Calculated properties

Sr3Ni4Zn4 in #217 was studied in r²SCAN, where its energy above the hull (EAH) equals 5 meV atom⁻¹, its crystal binding energy relative to isolated atoms equals 2.92 eV/atom, its D(E_F) equals 0.79 per eV per atom, its band value of the electronic specific heat coefficient equals 20.5 mJ/(mol K²) and its crystallographic density D_x equals 5.92 g/cm³.